Simulation summary

formula  system  method  remark  result
anti-CdCl2-type cesium oxide  valence-band holes  HSE06+SOC  -  Seebeck coefficient at 900 K (doping 1e+18 per cm³) 861 μV/K; Seebeck coefficient at 900 K (doping 1e+19 per cm³) 662 μV/K; Seebeck coefficient at 900 K (doping 1e+20 per cm³) 464 μV/K; Seebeck coefficient at 900 K (doping 1e+21 per cm³) 269 μV/K
amorphous Ni59P18Fe17Co6  -  DFT (r2SCAN)  a learned potential made the glass  density 7.99 g/cm³